Calculations on triclinic In₂GaB₇N₁₀ (No. 1) with vdW-DF-cx (remark: doubtful: it includes the strain energy of another functional's geometry) yield an InGa₄N₅–InB₄N₅ mixing energy (Cm endmembers as reference) of 52.80 meV per atom.